Simulation summary

## monoclinic NiP2 in C2/c, on the r2SCAN structure
r2SCAN0 results
theoretical band gap Eg: 1.85 eV
experiment: optical gap = 0.73 eV (300 K, direct)

## monoclinic La3YSc4O12 in Pm
HSE06 results
theoretical band gap Eg: 5.92 eV